First-principles data

Cu2GaSbS4 (Pmn21) / DFT-HSE06 / calculated minimum direct energy gap 1.62 eV / bandgap calculated with spin–orbit coupling (SOC) 1.25 eV / calculated lowest direct energy gap with spin–orbit effects 1.58 eV
CrO (P42/mmc) / r2SCAN+U / calculated minimum direct energy gap 1.74 eV
Ag5Cu3(PO4)4 (C2/c) / DFT-r2SCAN / calculated minimum direct energy gap 0.19 eV
BeZnGe2As4 (Pc) / DFT-HSE06 / calculated minimum direct energy gap 1.32 eV / bandgap calculated with spin–orbit coupling (SOC) 0.98 eV
K2GaAlSe4 (I-4) / r2SCAN+rVV10 / calculated minimum direct energy gap 2.79 eV
YAl3C3 (Pnma) / DFT-HSE06 / calculated minimum direct energy gap 0.93 eV / bandgap calculated with spin–orbit coupling (SOC) 0.77 eV
La4PdS7 (C2/m) / DFT-HSE06 / calculated minimum direct energy gap 0.82 eV / bandgap calculated with spin–orbit coupling (SOC) 0.57 eV / calculated lowest direct energy gap with spin–orbit effects 0.83 eV
Cs2AgAcCl6 (Fm-3m) / r2SCAN+rVV10 / calculated minimum direct energy gap 4.40 eV / bandgap calculated with spin–orbit coupling (SOC) 3.81 eV
C2H3N5O2 (P21/c) / DFT-HSE06 / calculated minimum direct energy gap 4.85 eV / bandgap calculated with spin–orbit coupling (SOC) 4.82 eV
Li3Al3SbAsTe2Br2 (Pmm2) / DFT-HSE06 / calculated minimum direct energy gap 1.91 eV
CsRb2UBr6 (P21/c) / r2SCAN+U / calculated minimum direct energy gap 2.52 eV / bandgap calculated with spin–orbit coupling (SOC) 2.25 eV
K2Sr(SO4)2 (R-3m) / DFT-HSE06 / calculated minimum direct energy gap 7.92 eV / bandgap calculated with spin–orbit coupling (SOC) 7.92 eV
ZnB2O4 (C2/c) / DFT-HSE06 / calculated minimum direct energy gap 6.80 eV / bandgap calculated with spin–orbit coupling (SOC) 6.54 eV
Fr2CeAgBr6 (Fm-3m) / DFT-HSE06 / calculated minimum direct energy gap 4.62 eV
Ca4PbTi3O12 (P21/c) / DFT-PBEsol / calculated minimum direct energy gap 1.89 eV
LiWSb2O8 (Cmmm) / DFT-HSE06 / calculated minimum direct energy gap 0.55 eV
Ag2ZrBr6 (R-3) / DFT-HSE06 / calculated minimum direct energy gap 3.03 eV / bandgap calculated with spin–orbit coupling (SOC) 2.92 eV
Cd2GeTe4 (I-4) / HSE06+D3 / calculated minimum direct energy gap 1.34 eV / bandgap calculated with spin–orbit coupling (SOC) 1.05 eV / D_calc 6.15 g/cm3 / energy above the convex hull of competing phases 7 meV per atom
LaPdF7 (P21/c) / DFT-HSE06 / calculated minimum direct energy gap 4.34 eV / bandgap calculated with spin–orbit coupling (SOC) 4.27 eV
olivine LiInGeO4 / DFT-HSE06 / calculated minimum direct energy gap 4.26 eV / bandgap calculated with spin–orbit coupling (SOC) 4.26 eV
Aurivillius-phase BaBi2Ta2O9 (I4/mmm) / DFT-HSE06 / calculated minimum direct energy gap 3.89 eV / bandgap calculated with spin–orbit coupling (SOC) 3.06 eV / calculated lowest direct energy gap with spin–orbit effects 3.34 eV
CH3NdO7S (P41) / r2SCAN+rVV10 (remark: 4f levels left out) / calculated minimum direct energy gap 5.09 eV
LaB3O6 (Cc) / DFT-HSE06 / calculated minimum direct energy gap 7.08 eV / D_calc 4.71 g/cm3 / energy above the convex hull of competing phases 53 meV per atom; vs lab value: LaB3O6 (C2/c): density = 4.219 g/cm³ (single crystal, calculated from X-ray cell)
RbCeF4 (Pnma) / r2SCAN+U / calculated minimum direct energy gap 1.99 eV